Calculations on YMnIrSi2 (I-4m2) with r²SCAN yield a states at the Fermi level of 0.30 per eV per atom.